Simulation summary

[r2SCAN+D4] orthorhombic Cl2 I2 Ta1 (Immm): total spin moment = 0.00 μB per formula unit
[optB86b-vdW] tetragonal Cd1 F2 I2 K2 (I4/mmm): magnetic moment per formula unit = 0.00 μB
[r2SCAN] tetragonal Mn-Zn compound Mn3Zn2 (P4/mmm) (remark: the magnetic order is undecided): net moment = 3.9 μB/formula unit
[r2SCAN] rhombohedral Ag-Al compound AgAl12 (R-3): net magnetic moment = 0.00 μB per formula unit
[PBE+U] monoclinic potassium gadolinium palladium oxide (KGdPdO3) (C2/m) (remark: other calculations of this phase find no net moment): magnetic moment per formula unit = 7.00 μB
[r2SCAN+rVV10] monoclinic rubidium protactinium uranium selenide (Rb2PaU2Se6) (C2/m): net magnetic moment = 7.00 μB/formula unit
[r2SCAN+U] monoclinic nickel palladium chloride (Ni2PdCl6) (C2/m): total spin moment = 0.00 μB per formula unit
[r2SCAN] trigonal lead cadmium fluoride (Pb2CdF6) (P-3m1): total magnetic moment per formula unit = 0.00 μB
[HSE06] hexagonal Ba3 P1 Sb2 (P-62m): total spin moment = 0.00 μB/formula unit
[rMS-RPBEl] cubic Mn-Ir compound MnIr3 (Pm-3m) (remark: other calculations of this phase find no net moment): total spin moment = 2.19 μB/formula unit
[r2SCAN] Co3Ru4 (R-3m) (remark: the magnetic order is undecided): magnetic moment = 1.18 μB/formula unit
[r2SCAN] trigonal Co-Ni compound CoNi2 (P-3m1): magnetic moment = 3.21 μB/formula unit
[r2SCAN] LaZrO2 (P3) (remark: the magnetic order is undecided): total magnetic moment = 0.0 μB per formula unit
[HSEsol] orthorhombic strontium silver fluoride (SrAg3F6) (Cmmm) (remark: the magnetic order is undecided): total magnetic moment = 0.00 μB/formula unit
[r2SCAN] Os5Pt (Cmmm): total magnetic moment per formula unit = 0.00 μB
[r2SCAN] tetragonal Re-Co-Zn compound Re2CoZn (P4mm) (remark: another spin order may be lower): net moment per formula unit = 1.60 μB